Computed values

formula & symmetry & case & functional & remark & result \\
\hline
InGaZnO$_4$ & P2/m & fluorine–fluorine complex ($\mathrm{F_{O}}$–$\mathrm{F_{i}}$), ordered arrangement of the alloy atoms & DFT-HSE06 & shallow levels aren't counted & highest stable charge state q$_{max}$ 2 e; most negative stable charge state 0 e \\
zircon-type HfSiO$_4$ & - & fluorine–hydrogen complex ($\mathrm{F_{O}}$–$\mathrm{H_{i}}$) & DFT-HSE06 & shallow levels aren't counted & highest stable charge state q$_{max}$ 2 e \\
ZnSe & - & vacancy–hydrogen complex ($\mathrm{V_{Se}}$–$\mathrm{H_{i}}$) & DFT-HSE06 & shallow levels aren't counted & highest stable charge state q$_{max}$ 1 e; most negative stable charge state -1 e \\
monoclinic ZrO2 & P21/c & Sc on Zr's site & DFT-HSE06 & the host may rearrange around Sc_Zr(+1); shallow levels aren't counted & highest stable charge state q$_{max}$ 1 e \\
alpha-SnO & - & yttrium–yttrium complex ($\mathrm{Y_{Sn}}$–$\mathrm{Y_{Sn}}$) & DFT-HSE06 & shallow levels aren't counted & highest stable charge state q$_{max}$ 2 e; most negative stable charge state 0 e \\
AlAs & - & oxygen–vacancy complex ($\mathrm{O_{As}}$–$\mathrm{V_{Al}}$) & DFT-HSE06 & shallow levels aren't counted & highest stable charge state q$_{max}$ 1 e; most negative stable charge state -2 e \\
beta-Si3N4 & P63/m & B on Si's site next to C on Si's site & DFT-HSE06 & shallow levels aren't counted & highest stable charge state q$_{max}$ 1 e \\
monoclinic HfO2 & P21/c & In on Hf's site next to Mg on Hf's site & DFT-HSE06 & the host may rearrange around In_Hf–Mg_Hf(+2); shallow levels aren't counted & highest stable charge state q$_{max}$ 2 e \\